[r2SCAN+U] Fe10OF19 (P1): net spin moment = 0.03 μB per atom
[r2SCAN shifted to the HSE06 gap] Eu(OH)Br (C2/m): computed absorption edge offset above Eg = 0.79 eV, E_onset (direct absorption, α = 10/μm) = 3.38 eV, direct-transition absorption coefficient α(589 nm) = 0.00 per μm, theoretical maximum power conversion efficiency of a 0.5 μm thick solar cell from direct absorption = 6.7 %